Calculated properties

compound  space group  method  remark  result
Ti2PdN  P63/mmc  r2SCAN meta-GGA  -  cell volume V 101.3 Å³; number of atoms in the cell 8
inverse perovskite Ba3PbO  Pm-3m  vdW-DF  -  conventional cell volume 175.8 Å³; number of atoms in the cell 5
LiNa2CuSe2  P-6m2  DFT (PBEsol)  -  conventional cell volume 118.0 Å³; number of atoms in the cell 6
YNiAl2  Cmmm  r2SCAN meta-GGA  -  unit cell volume 294.0 Å³; number of atoms in the cell 16
gupeiite (Fe3Si)  -  DFT (PBE)  -  cell volume 175.8 Å³; number of atoms in the cell 16; volume per atom 10.99 Å³
BaPt2As  Fddd  OFR2  -  cell volume V (32 atoms) 873.0 Å³
PtZn3  P4/mmm  PET-OMAD-S (machine-learned potential)  doubtful: it relaxed to a cell whose proportions differ from the given one's by over 8%  unit cell volume 56.44 Å³; number of atoms in the cell 4; volume per atom 14.11 Å³
BaPrFe2Si6  P4mm  r2SCAN meta-GGA  -  unit cell volume (10 atoms) 178.3 Å³
NaMgPt4  P-6  SevenNet-0 (machine-learned potential)  -  cell volume V (6 atoms) 96.65 Å³
Ru3Ga4  C2/m  PET-MAD-S 1.6 (machine-learned potential)  -  volume of the conventional unit cell (Z = 2) 227.7 Å³
CaS2  I4/mcm  DFT-LDA  -  unit cell volume (12 atoms) 233.9 Å³
GeSiO4  C2  DFT (PBEsol)  -  cell volume 375.4 Å³; number of formula units Z 4
Na2Mg2CS  P4mm  DFT (PBEsol)  -  cell volume V 107.8 Å³; number of atoms in the cell 6
CaCoF6  R-3m  r2SCAN meta-GGA  -  conventional cell volume (hexagonal axes, 24 atoms) 280.4 Å³; volume per atom 11.68 Å³
Lu(NH3)Br3  P-1  r2SCAN+rVV10  -  cell volume 644.2 Å³; number of formula units Z 4
Y2Se3  P21/m  DFT (PBEsol)  -  unit cell volume 283.2 Å³; number of formula units Z 2